Pb3O4 (No. 55) by LDA => volume of the unit cell 220.4 Å³, number of atoms in the cell 14, volume per atom 15.74 Å³
ZrV2Si6 (C222) by r²SCAN => conventional cell volume (Z = 2) 250.4 Å³
Ba (Im-3m) by optB86b-vdW => conventional cell volume 117.1 Å³, number of atoms in the cell 2, volume per atom 58.56 Å³
Y3In (No. 221) by r²SCAN => unit cell volume 116.0 Å³, number of atoms in the cell 4
α-PbO2-type SnO2 by PBE => unit cell volume 150.9 Å³, number of formula units Z 4, volume per atom 12.57 Å³
Rb2CrF4 (No. 139) by r²SCAN => unit cell volume 246.8 Å³, number of atoms in the cell 14
SrSiF6 (No. 166) by r²SCAN => unit cell volume (hexagonal axes, Z = 3) 279.4 Å³
Mg2Y2Rh4SnSi3 (No. 1) by r²SCAN => volume of the unit cell 211.2 Å³, number of formula units Z 1